r²SCAN run on Mg3Ni2RhIn3 in P-62m, No. 189 finished: energy above hull = 106 meV/atom, cohesive energy = 3.22 eV/atom, states at Fermi level = 0.45 per eV per atom, unenhanced Sommerfeld coefficient = 9.54 mJ/(mol K²), density = 6.92 g/cm³
r2SCAN+rVV10 run on Ba12Ga3O4 in Im-3, No. 204 finished: energy above hull = 23 meV/atom, cohesive energy = 3.83 eV/atom, states at Fermi level = 0.44 per eV per atom, unenhanced Sommerfeld coefficient = 19.6 mJ/(mol K²), density = 5.03 g/cm³
r²SCAN run on HfMo4 in C2/m finished: energy above hull = 95 meV/atom, cohesive energy = 5.78 eV/atom, states at Fermi level = 0.54 per eV per atom, unenhanced Sommerfeld coefficient = 6.30 mJ/(mol K²), density = 11.29 g/cm³, formation energy with spin-orbit coupling = -0.007 eV/atom
r²SCAN run on Sc2Cr2C3 in C2/m, No. 12 finished: energy above hull = 29 meV/atom, cohesive energy = 5.82 eV/atom, states at Fermi level = 0.38 per eV per atom, unenhanced Sommerfeld coefficient = 6.23 mJ/(mol K²), density = 4.65 g/cm³
r²SCAN run on uranium diarsenide (UAs2) in P4/nmm, No. 129 finished: energy above hull = 0.0 meV/atom, cohesive energy = 4.62 eV/atom, states at Fermi level = 0.46 per eV per atom, unenhanced Sommerfeld coefficient = 3.24 mJ/(mol K²), density = 9.80 g/cm³, formation energy with spin-orbit coupling = -0.909 eV/atom; vs lab value: Sommerfeld coefficient 5.7 mJ/(mol K²) (powder, adiabatic calorimetry), formation enthalpy -251 kJ/mol (298 K)
r²SCAN run on La2ZnSn in P2_1/m, No. 11 finished: energy above hull = 53 meV/atom, cohesive energy = 3.79 eV/atom, states at Fermi level = 0.63 per eV per atom, unenhanced Sommerfeld coefficient = 5.96 mJ/(mol K²), density = 6.32 g/cm³, formation energy with spin-orbit coupling = -0.649 eV/atom
r²SCAN run on Ca2ScPt3Si4 in P-4m2 finished: energy above hull = 113 meV/atom, cohesive energy = 5.33 eV/atom, states at Fermi level = 0.46 per eV per atom, unenhanced Sommerfeld coefficient = 10.8 mJ/(mol K²), density = 7.45 g/cm³, formation energy with spin-orbit coupling = -0.931 eV/atom
r²SCAN run on Ca5Rh2Sn in I4/mcm, No. 140 finished: energy above hull = 0.0 meV/atom, cohesive energy = 3.59 eV/atom, states at Fermi level = 0.34 per eV per atom, unenhanced Sommerfeld coefficient = 6.40 mJ/(mol K²), density = 4.01 g/cm³, formation energy with spin-orbit coupling = -0.517 eV/atom